Crystal & Space group & Functional & Frohlich mass (hole) [m_e] & Frohlich mass (electron) [m_e] \\
\hline
BaNiO2 & Cmcm & DFT (r2SCAN) & 2.2 & 1.6 \\
PrCl2F & P63/mmc & DFT (r2SCAN) & 1.5 & 1.5 \\
chalcopyrite CdSnP$_{2}$ & - & DFT (r2SCAN) & 0.30 & 0.076 \\
cubic Fe$_{2}$TiSi & Fm$\bar{3}$m & DFT (r2SCAN) & 0.57 & 2.1 \\